At the r2SCAN+rVV10 with HSE06 band edges level, monolayer PtSe2 on Cu(100) (remark: this method failed a lab check: a barrier's change between two contacts, against spectra) shows a barrier height ΦBn of 0.934 eV and a barrier height ΦBp of 0.807 eV.
According to r2SCAN+rVV10, CdZnGe2As2P2 [C2] has a V/N of 22.2 Å³/atom.
At the optB86b-vdW level, 2H-molybdenum(IV) telluride [P6₃/mmc] shows an energy of exfoliation of 25.9 meV/Å^2.
According to r2SCAN+rVV10, C₁₆H₂₀O₃ [P1̄] has an average electron effective mass of 6.50 m_0.